First-principles data

Formula, Symmetry, Functional, Result
Rh₅In₄Sn, P4/mmm, r²SCAN, unit cell volume (10 atoms) 165.5 Å³
BaZrPt, P4/nmm, r2SCAN+SOC, volume of the unit cell (Z = 2) 172.3 Å³